Computed values

r2SCAN+rVV10 run on fcc Au (110)/cubic MgAl2O4 (110) finished: minimum interfacial distance = 2.21 Å, interface dipole Δ = 0.354 eV
r2SCAN+rVV10 run on Ima2 Ba2In2O5(100) on R-3m CuCrO2(1-102) finished: minimum interfacial distance = 1.87 Å